Computed values

- Ba₃Cu₄Si₂ (C2/m): r²SCAN elastic constant (C11) 79.6 GPa, elastic constant (C12) 22.5 GPa, elastic constant (C13) 30.6 GPa, elastic constant (C22) 97.1 GPa, elastic constant (C23) 28.3 GPa, elastic constant (C33) 65.5 GPa
- cristobalite-type boron arsenate (I4̄): r²SCAN elastic constant (C16) 0.1 GPa